- Pt2B in P63/mmc: DFT (r2SCAN) volume of the unit cell 76.70 Å³, number of atoms in the cell 6
- Al₃Hg₂Pd₃Ni in I4mm, no. 107: DFT (r2SCAN) unit cell volume 277.9 Å³, number of formula units Z 2, volume per atom 15.44 Å³
- antifluorite Li₂Se: r2SCANh unit cell volume 214.3 Å³, number of formula units Z 4
- C₅H₁₁NNiO₇S in P2₁, no. 4: r2SCAN+rVV10 unit cell volume 463.3 Å³, number of formula units Z 2, volume per atom 8.910 Å³
- hexagonal close-packed Zr: ADP (force field) unit-cell volume (2 atoms) 46.30 Å³
- ordered Ge₀.₆₈₇₅Sn₀.₃₁₂₅ in P3m1, no. 156: GFN1-xTB (tight binding) volume of the unit cell 429.4 Å³, number of atoms in the cell 16
- Ga₃InP₃As in R3m, no. 160: DFT (r2SCAN) volume of the unit cell (hexagonal axes) 532.4 Å³, number of formula units Z 3
- SnZnCu₂O₄ in P2₁, no. 4: r2SCAN+rVV10 cell volume 393.0 Å³, number of atoms in the cell 32
- Al₅In₂As₄Sb₃ in R3m, no. 160: N12 conventional cell volume (hexagonal axes) 1112 Å³, number of formula units Z 3, volume per atom 26.49 Å³
- InPt₂Tb in Pnma, no. 62: DFT (r2SCAN) conventional cell volume 323.8 Å³, number of formula units Z 4
- cubic FeBaO₃: PET-OMat-S (machine-learned potential) volume of the conventional unit cell 65.30 Å³, number of atoms in the cell 5
- MnTiP₂O₈ in P2₁/m, no. 11: r2SCAN+U volume of the unit cell (24 atoms) 292.3 Å³
- InAgPdNi in Pmmm, no. 47: DFT (r2SCAN) unit cell volume (Z = 1) 62.04 Å³
- AlGa₂CuLa in Imm2, no. 44: BEEF-vdW cell volume 197.2 Å³, number of atoms in the cell 10
- ordered Zr₀.₅Ti₀.₅O₂ in P2/c, no. 13: DFT-PBE unit-cell volume (12 atoms) 157.5 Å³
- Pd3Pt2In6 in P4/mmm: DFT-PBE unit cell volume (Z = 1) 212.6 Å³, volume per atom 19.33 Å³